{"compound": "BaScSe2F", "space_group": "P4/mmm", "system": "at 300 K", "method": "r2SCAN", "median mean free path Λ of thermal energy carriers [nm]": 8.8, "κ-weighted median phonon speed [km/s]": 2.7, "median τ of heat-carrying phonons [ps]": 2.4}
{"compound": "RbTbS2", "space_group": "R-3m", "system": "at 300 K", "method": "r2SCAN+rVV10", "median mean free path Λ of thermal energy carriers [nm]": 27, "κ-weighted median phonon speed [km/s]": 2.0, "median τ of heat-carrying phonons [ps]": 13}